Simulation summary

Q: What does DFT (r2SCAN) give for yttrium tin antimonide (Y8Sn5Sb) (I-4, #82)?
A: The ħω_p is 1.34 eV, the root-mean-square Fermi velocity is 1.72 ×10⁵ m/s, the product of electrical resistivity ρ and carrier mean free path λ is 50.8 ×10⁻¹⁶ Ω m², the minimum plasma frequency is 1.32 eV, the max. plasma freq. is 1.37 eV and the ρλ along the most favorable axis is 48.4 ×10⁻¹⁶ Ω m².